First-principles data

Calculations on N at the Se position (N_{Se}) in InSiSe3 [C2/m] (4i site at (0.14, 0, 0.92), under the growth conditions most favorable for the defect) with r²SCAN+rVV10 with HSE06 band edges yield a formation energy with Fermi level in mid gap of 2.32 eV.
Calculations on Al at the Mg position (Al_{Mg}) in high-pressure clinoenstatite (magnesium metasilicate) [C2/c] (site 4e, (x, y, z) = (0, 0.1, 0.25), μ limit with the lowest defect E_form) with r²SCAN with HSE06 band edges yield a formation energy with Fermi level in mid gap of -0.33 eV.
With r²SCAN with HSE06 band edges, we obtain for a missing H atom (Va_{H}) in BaZn3V2O10H2 [R-3m] (growth conditions most conducive to defect formation) (remark: further charges may be stable; By its imaginary polar vibration the perfect crystal would distort at 0 K, and these numbers are for the undistorted form) a formation energy with Fermi level in mid gap of 0.80 eV.
Calculations on Ga on Li's site in LiGaSi2O6 [C2/c] (in the growth that favours it most) with r²SCAN with HSE06 band edges (remark: further charges may be stable; The perfect crystal gains by a distortion that a defect or a carrier set off in another calculation, so it is probably unstable at 0 K, and these numbers are for the undistorted form) yield a formation energy with Fermi level in mid gap of 1.02 eV.
With r²SCAN with HSE06 band edges, we obtain for Cu on the Hf site (Cu_{Hf}) in HfCu2Te2S [C2/m] (growth conditions most conducive to defect formation) (remark: further charges may be stable) a formation energy with Fermi level in mid gap of 1.42 eV.
With r²SCAN with HSE06 band edges, we obtain for a missing Ba atom (V_{Ba}) in Nb2Ba4TeO12 [R3m] (3a (0, 0, 0.15), allowed μi giving the lowest defect ΔHf) a formation energy with Fermi level in mid gap of 1.50 eV.
Calculations on a Na interstitial (Na_{i}) in DyNa3Cl6 [P21/c] (growth conditions most conducive to defect formation) with r²SCAN+rVV10 with HSE06 band edges (remark: further charges may be stable) yield a formation energy with Fermi level in mid gap of -0.51 eV.
Calculations on a Sb interstitial (Sb_{i}) in BaSb2Se4 [P21/c] (growth conditions most conducive to defect formation) with r²SCAN+rVV10 with HSE06 band edges (remark: further charges may be stable) yield a formation energy with Fermi level in mid gap of 1.89 eV.
Calculations on Se at the Cl position (Se_{Cl}) in tetragonal bismuth oxychloride [P4/nmm] (growth conditions most conducive to defect formation) with r²SCAN+rVV10 with HSE06 band edges yield a formation energy with Fermi level in mid gap of 0.85 eV.
With r²SCAN with HSE06 band edges, we obtain for a H interstitial (H_{i}) in ZnHgS2 [Cm] (growth conditions most conducive to defect formation) a formation energy with Fermi level in mid gap of 0.94 eV.
Calculations on N at the Se position (N_{Se}) in sodium triselenide (Na2Se3) [Pnma] (Wyckoff position 4c at (0.38, 0.25, 0.2), growth conditions giving the defect its lowest formation energy) with r²SCAN with HSE06 band edges (remark: further charges may be stable) yield a formation energy with Fermi level in mid gap of 3.47 eV.
Calculations on F on O's site in Pb6B10O21 [P-1] (site 2i at 0.45 0.78 0.47, in the growth that favours it most) with r²SCAN with HSE06 band edges yield a formation energy with Fermi level in mid gap of 0.77 eV.
With r²SCAN with HSE06 band edges, we obtain for a missing Zn atom (V_{Zn}) in stannite-type copper zinc silicon sulfide (growth conditions most conducive to defect formation) (remark: further charges may be stable) a formation energy with Fermi level in mid gap of 0.15 eV.
Calculations on a F interstitial (F_{i}) in SbO2F [Cc] (atomic chemical potentials pinned by the products of host decomposition) with r²SCAN with HSE06 band edges (remark: further charges may be stable) yield a formation energy with Fermi level in mid gap of 2.75 eV.
With r²SCAN with HSE06 band edges, we obtain for Mg at the La position (Mg_{La}) in La2SrS2F4 [I4/mmm] (growth conditions most conducive to defect formation) (remark: further charges may be stable) a formation energy with Fermi level in mid gap of 1.55 eV.
With r²SCAN with HSE06 band edges, we obtain for N on S's site in MgBeS2 [I-42d] (in the growth that favours it most) a formation energy with Fermi level in mid gap of 1.87 eV.
Calculations on a Li interstitial (Li_{i}) in Bi2P4O13 [C2/c] (growth conditions most conducive to defect formation) with r²SCAN with HSE06 band edges yield a formation energy with Fermi level in mid gap of 0.60 eV.
Calculations on S on Se's site in BaSe3 [P-421m] (site 4e at 0.19 0.69 0.48, in the growth that favours it most) with r²SCAN+rVV10 with HSE06 band edges yield a formation energy with Fermi level in mid gap of 0.07 eV.
Calculations on Ba vacancy in BaRh2Si9 [C2/c] (in the growth that favours it most) with r²SCAN with HSE06 band edges yield a formation energy with Fermi level in mid gap of 2.17 eV.
Calculations on a missing Ga atom (V_{Ga}) in digallium pentatelluride (Ga2Te5) [Cc] (4a (0.0, 0.39, 0.66), allowed μi giving the lowest defect ΔHf) with r²SCAN+rVV10 with HSE06 band edges yield a formation energy with Fermi level in mid gap of 0.94 eV.
Calculations on Mg at the La position (Mg_{La}) in YLaTe3 [Cmcm] (growth conditions most conducive to defect formation) with r²SCAN+rVV10 with HSE06 band edges yield a formation energy with Fermi level in mid gap of 0.90 eV.
Calculations on a H interstitial (H_{i}) in ZnCdSi2P4 [I-4] (growth conditions most conducive to defect formation) with r²SCAN with HSE06 band edges yield a formation energy with Fermi level in mid gap of 1.54 eV.
With r²SCAN with HSE06 band edges, we obtain for a H interstitial (H_{i}) in Hf3GeO8 [P-43m] (growth conditions most conducive to defect formation) a formation energy with Fermi level in mid gap of 1.13 eV.
With r²SCAN with HSE06 band edges, we obtain for Nb at the W position (Nb_{W}) in WSnCu6Se8 [F-43m] (growth conditions most conducive to defect formation) a formation energy with Fermi level in mid gap of 0.44 eV.
Calculations on Cl at the Se position (Cl_{Se}) in GeAsSe [C2/m] (growth conditions most conducive to defect formation) with r²SCAN+rVV10 with HSE06 band edges (remark: further charges may be stable) yield a formation energy with Fermi level in mid gap of 1.12 eV.
With r²SCAN with HSE06 band edges, we obtain for Eu at the Sr position (Eu_{Sr}) in MgSrBaSi2O7 [P21] (growth conditions most conducive to defect formation) a formation energy with Fermi level in mid gap of -0.04 eV.
With r²SCAN with HSE06 band edges, we obtain for As at the Cr position (As_{Cr}) in zircon-type calcium chromate (growth conditions most conducive to defect formation) (remark: further charges may be stable) a formation energy with Fermi level in mid gap of 1.50 eV.
Calculations on Sb on Sn's site in stannite Cu2CdSnS4 [I-42m] (in the growth that favours it most) with r²SCAN with HSE06 band edges yield a formation energy with Fermi level in mid gap of 0.82 eV.
Calculations on Fe at the Sn position (Fe_{Sn}) in 4H-tin disulfide (growth conditions most conducive to defect formation) with r²SCAN+rVV10 with HSE06 band edges yield a formation energy with Fermi level in mid gap of 1.16 eV.
Calculations on an O interstitial (O_{i}) in Ruddlesden-Popper ZrBa2O4 (growth conditions most conducive to defect formation) with r²SCAN with HSE06 band edges (remark: further charges may be stable) yield a formation energy with Fermi level in mid gap of 1.34 eV.
With r²SCAN with HSE06 band edges, we obtain for F at the S position (F_{S}) in Cd5OS4 [I-4m2] (Wyckoff 4f, x = 0, y = 0.5, z = 0.66, most favourable chemical potentials for this defect) a formation energy with Fermi level in mid gap of -0.10 eV.
Calculations on a S interstitial (S_{i}) in CdMg5S6 [C2/m] (growth conditions most conducive to defect formation) with r²SCAN with HSE06 band edges yield a formation energy with Fermi level in mid gap of 2.12 eV.